rhombohedral HfTeH₂(112̄0) surface (No. 160), thickness t = 5.3 Å by HSE06+BSE -> binding energy E_bind of the lowest momentum-direct exciton 0.606 eV, lowest bright exciton energy 1.106 eV
cubic Y2O3 (Ia-3), F on O's site next to Ge on Y's site by DFT-HSE06 -> pairing energy (isolated defects minus complex) for (F_O–Ge_Y)[2+] from F_O[1+] + Ge_Y[1+] 0.26 eV, pairing energy (isolated defects minus complex) for (F_O–Ge_Y)[0] from F_O[1+] + Ge_Y[1-] 1.00 eV, pairing energy (isolated defects minus complex) for (F_O–Ge_Y)[1-] from F_O[0] + Ge_Y[1-] 1.36 eV, pairing energy (isolated defects minus complex) for (F_O–Ge_Y)[2-] from F_O[1-] + Ge_Y[1-] 1.44 eV
rhombohedral calcium stannate (No. 148), V_Ca defect, in the growth limit that most favours this defect by r²SCAN with HSE06 band edges -> ΔEf(q = +2) with the Fermi energy at the VBM 2.30 eV, ΔEf(q = +1) with the Fermi energy at the VBM 3.15 eV, ΔEf(q = -1) with the Fermi energy at the VBM 5.55 eV, ΔEf(q = -2) with the Fermi energy at the VBM 7.41 eV
triclinic Fe₃Rh₂Ir₆ (No. 2), Mössbauer signal from 193Ir nuclei by DFT-r2SCAN -> average isomer shift relative to Ir metal 0.49 mm/s
Fm-3m TaN(100) on Pnma NiSi(111) by r²SCAN+rVV10 -> work per unit area to separate the interface into two free surfaces 2.83 J m⁻², shortest interfacial contact distance 1.94 Å
rhombohedral TlTmTe₂ (No. 166) by r²SCAN+rVV10 -> principal component of the electric field gradient at the thallium site -3.68 ×10²¹ V/m², η of the EFG at Tl 0.00, principal component of the electric field gradient at the tellurium site 3.57 ×10²¹ V/m², η of the EFG at Te 0.00
cubic Ba₂LuAuO₆ (No. 225) by DFT-PBEsol -> electron band mass 0.42 m_e
tetragonal V₄Co₅Sb₅(3 1 2) surface (No. 82), outermost layer V₄Co₃Sb₄, subsurface CoSb, from the bulk band edges by DFT-r2SCAN -> surface ionization potential (IP) 4.81 eV
trigonal Ca₃Pd₂Zn₂As₄ (No. 164) by DFT-r2SCAN -> reflectivity for light of wavelength 450 nm 35 %, reflectivity for light of wavelength 550 nm 35 %, reflectivity for light of wavelength 633 nm 34 %, reflectivity for light of wavelength 650 nm 32 %
trigonal ordered Mg₀.₈Cd₀.₂Se (No. 156), n-type carriers by HSE06 + spin-orbit coupling -> 900 K Seebeck coefficient when doped to 1e+18 carriers per cubic centimeter -419 μV/K, 900 K Seebeck coefficient when doped to 1e+19 carriers per cubic centimeter -222 μV/K, 900 K Seebeck coefficient when doped to 1e+20 carriers per cubic centimeter -63 μV/K
monoclinic Ba₂SrWO₆ (No. 12), Mn_W defect by r²SCAN with HSE06 band edges -> emission FWHM at room temperature for electron capture in charge state -1 0.52 eV
orthorhombic Sr₅LaMg₆ (No. 71) by DFT-r2SCAN -> elastic stiffness constant C44 21.4 GPa, elastic stiffness constant C55 5.2 GPa, elastic stiffness constant C66 20.9 GPa
monoclinic Co₃O₂F₄ (No. 4) by r²SCAN+U -> Weiss constant θ -718 K
monoclinic CsAsSe₃ (No. 4) by r²SCAN + spin-orbit coupling -> valence-band spin splitting Δv 100 meV, spin-orbit-induced spin splitting in the conduction band 43 meV
hexagonal ordered Ba₀.₇₅Ca₀.₂₅ (No. 187) by DFT-r2SCAN (remark: without LO-TO splitting) -> ω_max(Γ) 110 cm^-1
rhombohedral Au₃AsS₃ (No. 161) by r²SCAN + spin-orbit coupling -> intrinsic Seebeck coefficient along the a axis at 900 K -906 μV/K, Seebeck coefficient along c at zero doping and T = 900 K -946 μV/K